Li$_2$H [No. 164] / r²SCAN / cell volume V: 34.51 Å³ / number of atoms in the cell: 3
Al$_5$PAs$_4$ [No. 160] / GFN1-xTB (tight binding) / cell volume V (hexagonal axes): 647.6 Å³ / number of formula units Z: 3
Hf$_2$PNS [No. 11] / r2SCAN+rVV10 / cell volume V (Z = 4): 352.4 Å³ / volume per atom: 17.62 Å³
CoInSn$_2$ [No. 129] / r²SCAN / cell volume V (8 atoms): 172.1 Å³
Ba$_2$SiS$_4$ (barium orthothiosilicate) [No. 62] / r2SCAN+rVV10 / cell volume V: 726.0 Å³ / number of atoms in the cell: 28
ordered W$_{0.5}$Mo$_{0.5}$Se$_2$ [No. 12] / rev-vdW-DF2 / cell volume V: 493.4 Å³ / number of atoms in the cell: 24
ZrTiMo [No. 74] / r²SCAN / cell volume V: 222.2 Å³ / number of formula units Z: 4
Ca$_2$SnTe$_2$Se [No. 12] / r²SCAN / cell volume V: 740.1 Å³ / number of formula units Z: 4
CuAu-ordered GaP$_{0.5}$As$_{0.5}$ [No. 115] / GGA-PBEsol / cell volume V (4 atoms): 87.13 Å³ / volume per atom: 21.78 Å³
K3NaO [Pm-3m] / r2SCAN+rVV10 / cell volume V (5 atoms): 167.9 Å³ / volume per atom: 33.58 Å³
In$_2$S (diindium sulfide) [No. 164] / GGA-PBEsol / cell volume V (Z = 1): 73.00 Å³
Cs$_3$GdS$_6$ [No. 155] / GGA-PBE / cell volume V (hexagonal axes, 30 atoms): 1226 Å³ / volume per atom: 40.87 Å³
ScAuO2 [P63/mmc] / r2SCAN+D3(BJ)-ATM / cell volume V: 109.6 Å³ / number of formula units Z: 2 / volume per atom: 13.70 Å³
TlLaSe2 [R-3m] / r2SCAN+rVV10 / cell volume V (hexagonal axes, 12 atoms): 380.3 Å³ / volume per atom: 31.69 Å³
BAlSb$_2$ [No. 160] / GGA-PBE / cell volume V (hexagonal axes): 289.7 Å³ / number of atoms in the cell: 12 / volume per atom: 24.14 Å³
In$_3$As$_2$Sb [No. 119] / PET-MAD-S 1.6 (machine-learned potential) / cell volume V (12 atoms): 365.8 Å³
K$_2$Au$_2$PaTe$_4$ [No. 12] / r2SCAN+rVV10 / cell volume V (Z = 2): 584.1 Å³
Al$_5$As$_3$Se$_3$ [No. 26] / r2SCAN+rVV10 / cell volume V: 525.1 Å³ / number of formula units Z: 2
Ta$_2$Cu [No. 69] / DFT-LDA / cell volume V: 183.9 Å³ / number of atoms in the cell: 12 / volume per atom: 15.32 Å³
Ag$_4$ZnCdGe$_2$Se$_6$Te$_2$ [No. 6] / r²SCAN / cell volume V: 434.9 Å³ / number of formula units Z: 1
Ca$_3$Nb$_2$O$_8$ [No. 166] / r²SCAN / cell volume V (hexagonal axes): 564.2 Å³ / number of atoms in the cell: 39
MgTl$_2$HfTe$_4$ [No. 121] / r²SCAN / cell volume V (Z = 2): 547.6 Å³
MnFeCo$_3$Ni$_3$ [No. 12] / MEAM (force field) / cell volume V: 180.1 Å³ / number of atoms in the cell: 16
PbHoCuSe3 [Pnma] / r2SCAN+rVV10 / cell volume V: 566.4 Å³ / number of atoms in the cell: 24